With r2SCAN, we obtain for Rh2YZr2 in I4/mmm, tetragonal an average QTAIM atomic volume of Y of 18.1 Å^3, an average QTAIM atomic volume of Zr of 16.2 Å^3 and an average QTAIM atomic volume of Rh of 29.4 Å^3.

With r²SCAN+rVV10, we obtain for CmIBr2 in C2/m, monoclinic a mean Bader volume per curium atom of 20.5 Å^3, an average QTAIM atomic volume of I of 52.3 Å^3 and an average QTAIM atomic volume of Br of 40.7 Å^3.

Calculations on NiY10Zn3 in P63/mmc, hexagonal with r2SCAN yield an average QTAIM atomic volume of Y of 22.3 Å^3, an average QTAIM atomic volume of Ni of 31.4 Å^3 and an average QTAIM atomic volume of Zn of 34.3 Å^3.

With r2SCAN, we obtain for ThCo3 in R-3m an average QTAIM atomic volume of Th of 20.5 Å^3 and an average QTAIM atomic volume of Co of 13.3 Å^3.

Calculations on Pt4AuP in C2/c with r2SCAN yield an average QTAIM atomic volume of Pt of 17.2 Å^3, an average QTAIM atomic volume of Au of 18.1 Å^3 and an average QTAIM atomic volume of P of 10.3 Å^3.

With r2SCAN, we obtain for O7SbSc3 in C2221, orthorhombic an average QTAIM atomic volume of Sc of 8.7 Å^3, an average QTAIM atomic volume of Sb of 8.6 Å^3 and an average QTAIM atomic volume of O of 13.1 Å^3.

Calculations on MgCu2As2 in I4/mmm with r2SCAN yield an average QTAIM atomic volume of Mg of 7.0 Å^3, an average QTAIM atomic volume of Cu of 13.1 Å^3 and an average QTAIM atomic volume of As of 25.5 Å^3.

With r2SCAN, we obtain for La2Pt2Sr in P4/mbm, tetragonal an average QTAIM atomic volume of Sr of 24.0 Å^3, an average QTAIM atomic volume of La of 24.4 Å^3 and an average QTAIM atomic volume of Pt of 32.9 Å^3.

With r2SCAN, we obtain for Cu2PdSc8 in C2/m, monoclinic an average QTAIM atomic volume of Sc of 14.8 Å^3, an average QTAIM atomic volume of Pd of 40.3 Å^3 and an average QTAIM atomic volume of Cu of 34.0 Å^3.

With r²SCAN+U, we obtain for tavorite iron fluorosulfate in P-1, triclinic an average QTAIM atomic volume of Fe of 7.4 Å^3, an average QTAIM atomic volume of S of 3.4 Å^3, an average QTAIM atomic volume of O of 15.1 Å^3 and an average QTAIM atomic volume of F of 14.1 Å^3.

With r2SCAN, we obtain for ScHfPtZn in F-43m an average QTAIM atomic volume of Sc of 10.6 Å^3, an average QTAIM atomic volume of Hf of 14.8 Å^3, an average QTAIM atomic volume of Pt of 28.3 Å^3 and an average QTAIM atomic volume of Zn of 18.4 Å^3.

Calculations on CaY2CBi in P4/mmm with r2SCAN yield an average QTAIM atomic volume of Ca of 14.1 Å^3, an average QTAIM atomic volume of Y of 17.8 Å^3, an average QTAIM atomic volume of C of 21.3 Å^3 and an average QTAIM atomic volume of Bi of 49.6 Å^3.

With r2SCAN, we obtain for Ca2Ge4MgPd3 in P-4m2, tetragonal an average QTAIM atomic volume of Ca of 14.2 Å^3, an average QTAIM atomic volume of Mg of 6.2 Å^3, an average QTAIM atomic volume of Pd of 23.1 Å^3 and an average QTAIM atomic volume of Ge of 22.4 Å^3.

Calculations on GaPd2Ta in P4/mmm, tetragonal with r2SCAN yield an average QTAIM atomic volume of Pd of 17.0 Å^3, an average QTAIM atomic volume of Ta of 14.9 Å^3 and an average QTAIM atomic volume of Ga of 11.8 Å^3.

Calculations on Na3PuSe8Y3 in R-3m, rhombohedral with r²SCAN+rVV10 yield an average QTAIM atomic volume of Na of 9.5 Å^3, an average QTAIM atomic volume of Y of 15.1 Å^3, an average QTAIM atomic volume of Pu of 19.8 Å^3 and an average QTAIM atomic volume of Se of 38.3 Å^3.

Calculations on Cl4CuSrTl in P21/m, monoclinic with r²SCAN+rVV10 yield an average QTAIM atomic volume of Tl of 30.8 Å^3, an average QTAIM atomic volume of Sr of 18.4 Å^3, an average QTAIM atomic volume of Cu of 13.7 Å^3 and an average QTAIM atomic volume of Cl of 29.3 Å^3.